Simulation summary

We ran r2SCAN on NaAuF4 (space group I4/mcm) and found that its magnetic moment is 0.00 μB/formula unit.
When Mn2FeCoAl8 (space group I4/mmm) is calculated with AM05 (remark: another spin order may be lower), the magnetic moment is 2.42 μB/formula unit.